Calculated properties

Mg₂GaSbN₄ (I4̄2m, tetragonal) was studied in DFT-r2SCAN, where its net magnetization equals 0.00 μB per atom.

RbInP2Se7 (C2) was studied in DFT-r2SCAN, where its r2SCAN band gap without spin-orbit coupling equals 1.60 eV.

Within DFT-r2SCAN, MnSe (P4/nmm) is found to have an average spin moment per Mn atom including induced moments of 4.65 μ_B.

Within r²SCAN+rVV10 with HSE06 band edges, a fcc Ag(100) contact to monoclinic Bi₂In₄S₉(100) (remark: this method failed a lab check: a barrier's change between two metals on one substrate) is found to have an electron Schottky barrier of -0.225 eV and a hole Schottky barrier of 2.53 eV.

Within rMS-RPBEl, CaSiO₂S (P4mm, tetragonal) is found to have a me* of 0.31 m_e.

Within DFT (LDA), the (101̄0) face of Mg₂Ni₃P (magnesium nickel phosphide) (P6₃/mmc, hexagonal) (12.7 Å thick film) is found to have a density of states N(E) averaged over approximately EF ± 0.2 eV of 0.598 states/eV per atom.

intermetallic Sc₃Cu₂Zn (P4/mmm, tetragonal) was studied in PET-OMat-S (machine-learned potential), where its softest optical mode frequency at q = 0 (negative if unstable) equals 100.1 1/cm.

Within r²SCAN+rVV10, amorphous Se₀.₈₇Ga₀.₁₃ (remark: a learned potential made the glass; its conductivities tend to be high) is found to have a glass-limit thermal conductivity at room temperature from Cahill's formula of 0.27 W/m-K, a high-temperature amorphous limit of thermal conductivity (Cahill–Pohl) of 0.27 W/m-K, a longitudinal sound velocity vl of 2.20 km/s and a shear wave speed of 1.20 km/s.

Ibam SiS2(010) on P-4m2 InGaSb2(001) [zincblende (100)] was studied in r²SCAN+rVV10, where its work of separation equals 0.156 J m-2, its d_min (film–substrate) equals 3.31 Å and its dipole potential step across the interface equals -0.206 eV.

The (100) surface of YPdGe (Imm2) (ending in YPdGe over YPdGe) was studied in DFT-r2SCAN, where its surface energy per unit area equals 1.51 J m-2.

Within r²SCAN+rVV10, AuSb₂Xe₂F₁₂ (P1̄, triclinic) is found to have an electron occupation of the 5p subshell per xenon atom of 5.6, a barycentre of the filled part of the Xe 5p band referenced to the valence band edge Ev of -1.62 eV, an electron occupation of the 2p subshell per fluorine atom of 5.6 and a barycentre of the filled part of the F 2p band referenced to the valence band edge Ev of -3.21 eV.

BaIn₂O₄ (barium indium oxide) (R3̄m, rhombohedral) was studied in MACE-MPA-0+D3(BJ) (machine-learned potential), where its softest optical mode frequency at q = 0 (negative if unstable) equals 46.35 1/cm.